Calculated properties

MgTe [F-43m] / PBEsol, with the gap widened to HSE06's / electronic permittivity with the gap widened to HSE06's 5.0 / static permittivity with the gap widened to HSE06's 7.1
Ga2Sr3As4 [C2/c], carriers: electrons / PBEsol, with the gap widened to HSE06's / electronic permittivity with the gap widened to HSE06's 9.4 / static permittivity with the gap widened to HSE06's 19.3